Computed values

At the r²SCAN level, Mo1 O6 Tl2 (space group P321, No. 150) shows a unit cell volume of 356.9 Å³ and a number of atoms in the cell of 27. At the r²SCAN level, Ag2 Ca1 Ge1 Se4 (space group I-42m, No. 121) shows a volume of the conventional unit cell of 439.0 Å³ and a number of formula units Z of 2. According to AM05, Al2 O3 S5 W2 (space group Imm2, No. 44) has a unit cell volume (Z = 2) of 359.7 Å³. According to r²SCAN, Ba2YMoO6 (space group Fm-3m) has a unit cell volume of 592.4 Å³ and a number of atoms in the cell of 40.